formula  space group  theory  result
rhombohedral CsRbBr₂F₁₂  R3̄m  PBEsol  unit cell volume (hexagonal axes, 48 atoms) 854.0 Å³
rhombohedral TlAcTe₂  R3m  r2SCAN+rVV10  unit cell volume (hexagonal axes) 483.7 Å³; number of formula units Z 3
orthorhombic RuNiSi₂  Pmn2₁  PBEsol  unit cell volume (Z = 2) 100.9 Å³
MgScSe2I  I-4m2  PBE  unit cell volume 302.0 Å³; number of formula units Z 2
orthorhombic BaSr₃Co₂Pd₂N₂  Fmmm  SevenNet-0 (machine-learned potential)  unit cell volume (40 atoms) 870.0 Å³
Cs3WO8  I-42m  revTPSS  cell volume V 467.0 Å³; number of formula units Z 2
rhombohedral GdTi₃Te₆  R3̄  r2SCAN  conventional cell volume (hexagonal axes) 859.5 Å³; number of formula units Z 3
orthorhombic YNiTiS₅  Pbam  r2SCAN+rVV10  unit cell volume (Z = 4) 608.0 Å³
trigonal NaKPdC₂  P3m1  HSE06  unit-cell volume 108.4 Å³; number of formula units Z 1; volume per atom 21.68 Å³
BaSr3Ca2O6  C2/m  r2SCAN  unit cell volume 402.5 Å³; number of atoms in the cell 24
monoclinic Bi₂Sb₂Se₃Te₃  Pm  PBE+D3(BJ)  cell volume 297.8 Å³; number of formula units Z 1
cubic SrTiO₃  -  PET-OMat-S (machine-learned potential)  unit cell volume (Z = 1) 61.29 Å³; volume per atom 12.26 Å³